{"compound": "calcium pernitride", "space_group": "I4/mmm", "method": "rev-vdW-DF2", "unit cell volume [Å³]": 76.49, "number of atoms in the cell": 6}
{"compound": "CdI2-type rhodium ditelluride", "method": "GGA-PBEsol", "unit cell volume [Å³]": 69.71, "number of atoms in the cell": 3}
{"compound": "Ta8Hg", "space_group": "I4/mmm", "method": "HSE", "unit cell volume [Å³]": 329.0, "number of formula units Z": 2}
{"compound": "beta-trilead bis(orthophosphate)", "method": "r2SCAN+rVV10", "unit cell volume (hexagonal axes, 39 atoms) [Å³]": 519.5}
{"compound": "Cs3Au2Br", "space_group": "Immm", "method": "LDA", "unit cell volume [Å³]": 504.1, "number of atoms in the cell": 12}
{"compound": "MoRhPt2Al4", "space_group": "P4mm", "method": "HSE", "unit cell volume (Z = 1) [Å³]": 113.2}
{"compound": "HfZrCo2Zn", "space_group": "Imm2", "method": "OFR2", "unit cell volume [Å³]": 151.2, "number of atoms in the cell": 10}
{"compound": "TiNi5P", "space_group": "P4/mmm", "method": "vdW-DF-C09", "unit cell volume (Z = 1) [Å³]": 80.72}
{"compound": "Be3ZnSeTe3", "space_group": "Pmm2", "method": "HSE", "unit cell volume [Å³]": 179.4, "number of formula units Z": 1}
{"compound": "LiBa4MnW2O12", "space_group": "P3m1", "method": "r2SCAN+U", "unit cell volume [Å³]": 558.4, "number of atoms in the cell": 40, "volume per atom [Å³]": 13.96}
{"compound": "NbRhSn half-Heusler", "method": "GGA-PBEsol", "unit cell volume [Å³]": 229.8, "number of formula units Z": 4}
{"compound": "Pd6Ga2P", "space_group": "P-62m", "method": "r²SCAN", "unit cell volume [Å³]": 131.0, "number of atoms in the cell": 9}